Q: What does rVV10 give for AlN in F-43m, cubic?
A: The volume of the unit cell (8 atoms) is 86.08 Å³.

Q: What does DFT (r2SCAN) give for BaMgAu2Zn in I-4m2, tetragonal?
A: The volume of the unit cell is 238.8 Å³ and the number of atoms in the cell is 10.